r2SCAN predicts that Hf2Ti4TaNb2 (P-1) has an interband ε_2 at 0.5 eV of 82, an interband ε_2 at 0.75 eV of 56, an interband ε_2 at 1 eV of 43, an interband ε_2 at 1.25 eV of 38, an interband ε_2 at 1.5 eV of 36 and an interband ε_2 at 2 eV of 30.

r2SCAN gives Ca4PdZn (P4/mmm) an interband ε_2 at 0.5 eV of 67, an interband ε_2 at 0.75 eV of 44, an interband ε_2 at 1 eV of 24, an interband ε_2 at 1.25 eV of 14, an interband ε_2 at 1.5 eV of 11 and an interband ε_2 at 2 eV of 6.0.

r2SCAN+rVV10 predicts that tetragonal Ag3Bi8Ca4 (P-4m2) has an interband ε_2 at 3 eV of 11 and an interband ε_2 at 5 eV of 5.6.

r2SCAN predicts that tetragonal AuGa4Ir3Sr2 (P-4m2) has an interband ε_2 at 0.5 eV of 68, an interband ε_2 at 0.75 eV of 65, an interband ε_2 at 1 eV of 44, an interband ε_2 at 1.25 eV of 27, an interband ε_2 at 1.5 eV of 23 and an interband ε_2 at 2 eV of 17.

r2SCAN gives monoclinic Ge2PdTi2 (C2/m) an interband ε_2 at 0.5 eV of 68, an interband ε_2 at 0.75 eV of 40, an interband ε_2 at 1 eV of 38, an interband ε_2 at 1.25 eV of 29, an interband ε_2 at 1.5 eV of 23 and an interband ε_2 at 2 eV of 19.

r2SCAN predicts that tetragonal AgAu4Zn3 (P4/mmm) has an interband ε_2 at 3 eV of 6.6 and an interband ε_2 at 5 eV of 4.3.

r2SCAN predicts that tetragonal AgF12In4 (I4/mmm) has an interband ε_2 at 3 eV of 0.02 and an interband ε_2 at 5 eV of 0.11.

r2SCAN predicts that cubic AuCuMgZr (F-43m) has an interband ε_2 at 0.5 eV of 39, an interband ε_2 at 0.75 eV of 48, an interband ε_2 at 1 eV of 35, an interband ε_2 at 1.25 eV of 29, an interband ε_2 at 1.5 eV of 20 and an interband ε_2 at 2 eV of 12.

r2SCAN predicts that hexagonal AsCo2Te (P-6m2) has an interband ε_2 at 0.5 eV of 126, an interband ε_2 at 0.75 eV of 48, an interband ε_2 at 1 eV of 27, an interband ε_2 at 1.25 eV of 22, an interband ε_2 at 1.5 eV of 28 and an interband ε_2 at 2 eV of 18.

r2SCAN+rVV10 gives orthorhombic Nd2Te5 (Cmcm) an interband ε_2 at 3 eV of 7.4 and an interband ε_2 at 5 eV of 10.

r2SCAN gives orthorhombic B4Hf3Nb (Amm2) an interband ε_2 at 3 eV of 12 and an interband ε_2 at 5 eV of 10.

r2SCAN gives orthorhombic In2SiY5 (Pbam) an interband ε_2 at 3 eV of 10 and an interband ε_2 at 5 eV of 6.4.

r2SCAN predicts that tetragonal CoV7 (I4/mmm) has an interband ε_2 at 0.5 eV of 117, an interband ε_2 at 0.75 eV of 103, an interband ε_2 at 1 eV of 63, an interband ε_2 at 1.25 eV of 41, an interband ε_2 at 1.5 eV of 36 and an interband ε_2 at 2 eV of 28.

r2SCAN+rVV10 gives Ba3Zn2As4 (C2/m) an interband ε_2 at 3 eV of 12 and an interband ε_2 at 5 eV of 8.7.

r2SCAN predicts that monoclinic Ca2Ga3Sn (Cm) has an interband ε_2 at 0.5 eV of 59, an interband ε_2 at 0.75 eV of 43, an interband ε_2 at 1 eV of 32, an interband ε_2 at 1.25 eV of 30, an interband ε_2 at 1.5 eV of 25 and an interband ε_2 at 2 eV of 19.

r2SCAN predicts that La2RhAuCd4 (Amm2) has an interband ε_2 at 0.5 eV of 61, an interband ε_2 at 0.75 eV of 32, an interband ε_2 at 1 eV of 22, an interband ε_2 at 1.25 eV of 25, an interband ε_2 at 1.5 eV of 20 and an interband ε_2 at 2 eV of 22.

r2SCAN gives orthorhombic Ag5Au2Sn (Pbam) an interband ε_2 at 0.5 eV of 129, an interband ε_2 at 0.75 eV of 63, an interband ε_2 at 1 eV of 35, an interband ε_2 at 1.25 eV of 23, an interband ε_2 at 1.5 eV of 17 and an interband ε_2 at 2 eV of 12.

r2SCAN gives orthorhombic RuY2Zr (Imm2) an interband ε_2 at 3 eV of 14 and an interband ε_2 at 5 eV of 8.5.

r2SCAN gives Y2Ga2Te (R-3m) an interband ε_2 at 3 eV of 11 and an interband ε_2 at 5 eV of 11.

r2SCAN gives monoclinic Ni7Y2Zn3 (P2/m) an interband ε_2 at 3 eV of 10 and an interband ε_2 at 5 eV of 5.6.

r2SCAN+rVV10 gives monoclinic AsSeSn3Te (P21/m) an interband ε_2 at 0.5 eV of 35, an interband ε_2 at 0.75 eV of 18, an interband ε_2 at 1 eV of 14, an interband ε_2 at 1.25 eV of 16, an interband ε_2 at 1.5 eV of 25 and an interband ε_2 at 2 eV of 33.

r2SCAN+U gives YCu3Pd4O12 (Im-3) an interband ε_2 at 3 eV of 10 and an interband ε_2 at 5 eV of 4.8.

r2SCAN predicts that tetragonal Rh3Ti2 (I4/mmm) has an interband ε_2 at 0.5 eV of 65, an interband ε_2 at 0.75 eV of 39, an interband ε_2 at 1 eV of 30, an interband ε_2 at 1.25 eV of 27, an interband ε_2 at 1.5 eV of 20 and an interband ε_2 at 2 eV of 19.

r2SCAN gives Ti2GaN (R3m) an interband ε_2 at 0.5 eV of 25, an interband ε_2 at 0.75 eV of 26, an interband ε_2 at 1 eV of 30, an interband ε_2 at 1.25 eV of 30, an interband ε_2 at 1.5 eV of 26 and an interband ε_2 at 2 eV of 18.

r2SCAN gives monoclinic CaMgZn11 (C2/m) an interband ε_2 at 0.5 eV of 115, an interband ε_2 at 0.75 eV of 78, an interband ε_2 at 1 eV of 60, an interband ε_2 at 1.25 eV of 41, an interband ε_2 at 1.5 eV of 43 and an interband ε_2 at 2 eV of 30.

r2SCAN predicts that orthorhombic CoFe2Sn3 (Cmmm) has an interband ε_2 at 3 eV of 10 and an interband ε_2 at 5 eV of 13.

r2SCAN predicts that CaNi5Ga7 (Imm2) has an interband ε_2 at 0.5 eV of 94, an interband ε_2 at 0.75 eV of 64, an interband ε_2 at 1 eV of 47, an interband ε_2 at 1.25 eV of 35, an interband ε_2 at 1.5 eV of 25 and an interband ε_2 at 2 eV of 14.

r2SCAN gives tetragonal Mg2Si2Y (P4/mmm) an interband ε_2 at 3 eV of 17 and an interband ε_2 at 5 eV of 9.0.

r2SCAN predicts that monoclinic ordered ZnGa2.5Al2.5 (C2/m) has an interband ε_2 at 0.5 eV of 243, an interband ε_2 at 0.75 eV of 119, an interband ε_2 at 1 eV of 71, an interband ε_2 at 1.25 eV of 46, an interband ε_2 at 1.5 eV of 37 and an interband ε_2 at 2 eV of 28.

r2SCAN predicts that trigonal BiCNZr3 (P-3m1) has an interband ε_2 at 0.5 eV of 107, an interband ε_2 at 0.75 eV of 58, an interband ε_2 at 1 eV of 35, an interband ε_2 at 1.25 eV of 29, an interband ε_2 at 1.5 eV of 28 and an interband ε_2 at 2 eV of 18.

r2SCAN gives orthorhombic CuHfNi (Cmcm) an interband ε_2 at 3 eV of 12 and an interband ε_2 at 5 eV of 7.6.

r2SCAN predicts that tetragonal YZn11 (I41/amd) has an interband ε_2 at 0.5 eV of 70, an interband ε_2 at 0.75 eV of 56, an interband ε_2 at 1 eV of 42, an interband ε_2 at 1.25 eV of 36, an interband ε_2 at 1.5 eV of 41 and an interband ε_2 at 2 eV of 46.